{"formula": "CdC7H2O6·3H2O", "sg": "P1", "case": "holes", "xc": "r2SCAN + spin-orbit coupling", "largest ratio of power factor to scattering time at 300 K [×10¹⁰ W/(m K² s)]": 8.6, "largest ratio of power factor to scattering time at 600 K [×10¹⁰ W/(m K² s)]": 9.1, "largest ratio of power factor to scattering time at 900 K [×10¹⁰ W/(m K² s)]": 9.0}
{"formula": "Ta2NbO7F", "sg": "Cmmm", "case": "positive charge carriers (holes)", "xc": "HSE06 + spin-orbit coupling", "largest ratio of power factor to scattering time at 300 K [×10¹⁰ W/(m K² s)]": 16, "largest ratio of power factor to scattering time at 600 K [×10¹⁰ W/(m K² s)]": 30, "largest ratio of power factor to scattering time at 900 K [×10¹⁰ W/(m K² s)]": 44}
{"formula": "Ag4P2S7", "sg": "C2/c", "case": "CB electrons", "xc": "r2SCAN + spin-orbit coupling", "largest ratio of power factor to scattering time at 300 K [×10¹⁰ W/(m K² s)]": 7.1}
{"formula": "ordered ZnTe0.5S0.5", "sg": "Cm", "case": "positive charge carriers (holes)", "xc": "r2SCAN + spin-orbit coupling", "largest ratio of power factor to scattering time at 300 K [×10¹⁰ W/(m K² s)]": 11, "largest ratio of power factor to scattering time at 600 K [×10¹⁰ W/(m K² s)]": 26, "largest ratio of power factor to scattering time at 900 K [×10¹⁰ W/(m K² s)]": 36}
{"formula": "Mg3Se2S", "sg": "Immm", "case": "CB electrons", "xc": "HSE06 + spin-orbit coupling", "largest ratio of power factor to scattering time at 300 K [×10¹⁰ W/(m K² s)]": 7.2, "largest ratio of power factor to scattering time at 600 K [×10¹⁰ W/(m K² s)]": 20, "largest ratio of power factor to scattering time at 900 K [×10¹⁰ W/(m K² s)]": 36}
{"formula": "CdSiAsP", "sg": "Cc", "case": "positive charge carriers (holes)", "xc": "r2SCAN + spin-orbit coupling", "largest ratio of power factor to scattering time at 300 K [×10¹⁰ W/(m K² s)]": 22, "largest ratio of power factor to scattering time at 600 K [×10¹⁰ W/(m K² s)]": 48, "largest ratio of power factor to scattering time at 900 K [×10¹⁰ W/(m K² s)]": 63}
{"formula": "CaMg5Se6", "sg": "C2/m", "case": "CB electrons", "xc": "r2SCAN + spin-orbit coupling", "maximum S²σ/τ at 300 K for abs(S) ≥ 100 μV/K [×10¹⁰ W/(m K² s)]": 6.6}
{"formula": "Hf2N2S", "sg": "P-3m1", "case": "CB electrons", "xc": "r2SCAN + spin-orbit coupling", "largest ratio of power factor to scattering time at 300 K [×10¹⁰ W/(m K² s)]": 6.1, "largest ratio of power factor to scattering time at 600 K [×10¹⁰ W/(m K² s)]": 17, "largest ratio of power factor to scattering time at 900 K [×10¹⁰ W/(m K² s)]": 31}
{"formula": "monoclinic ZnSiO3 pyroxene", "case": "CB electrons", "xc": "HSE06 + spin-orbit coupling", "largest ratio of power factor to scattering time at 300 K [×10¹⁰ W/(m K² s)]": 2.7, "largest ratio of power factor to scattering time at 600 K [×10¹⁰ W/(m K² s)]": 7.5, "largest ratio of power factor to scattering time at 900 K [×10¹⁰ W/(m K² s)]": 14}
{"formula": "matlockite-type TbOCl", "case": "CB electrons", "xc": "HSE06", "largest ratio of power factor to scattering time at 300 K [×10¹⁰ W/(m K² s)]": 15, "largest ratio of power factor to scattering time at 600 K [×10¹⁰ W/(m K² s)]": 45, "largest ratio of power factor to scattering time at 900 K [×10¹⁰ W/(m K² s)]": 78}